Simulation summary

Formula  Space group  Functional  Cell volume [Å³]  Number of atoms in the cell
KH<sub>2</sub>PO<sub>3</sub>S  Cm  DFT (r2SCAN)  229.4  16